Cd2Hg2Se2STe (#6) by vdW-DF2 → unit-cell volume (8 atoms) 269.8 Å³
hafnium tungstate (#164) by r²SCAN+D3(BJ) → unit cell volume (Z = 1) 174.0 Å³
MnNi2Pt3 (#65) by r2SCAN → unit cell volume (12 atoms) 163.4 Å³, volume per atom 13.62 Å³
FeNi5Pt (Imm2) by EAM (force field) → cell volume V (Z = 2) 158.7 Å³, volume per atom 11.33 Å³
HfTiNiSi3 (#38) by MACE-MPA-0 (machine-learned potential) → unit cell volume 179.0 Å³, number of formula units Z 2, volume per atom 14.91 Å³
Sc2InGa3N6 (#8) by MACE-MPA-0 (machine-learned potential) → unit-cell volume 276.8 Å³, number of atoms in the cell 24
C18H10I2O2S2 (#14) by rVV10 → volume of the unit cell 851.5 Å³, number of formula units Z 2
MgMoN2 (R3m) by r2SCAN → volume of the conventional unit cell (hexagonal axes, 12 atoms) 116.9 Å³, volume per atom 9.740 Å³